Simulation summary

We ran vdW-DF-cx on ZnHg4 in I4/mmm and found that its net moment is 0.00 μB per formula unit.

We ran r2SCAN+rVV10 on CsAgZrTe3 in Cmc21 and found that its magnetic moment is 0.00 μB/formula unit.

We ran r2SCAN on Sn2CoSrO6 in C2/c (remark: another spin order may be lower) and found that its net magnetic moment per formula unit is 3.0 μB.

When BiVNiO6 in Cc is calculated with RPBE (remark: another spin order may be lower), the magnetic moment per formula unit is 2.00 μB.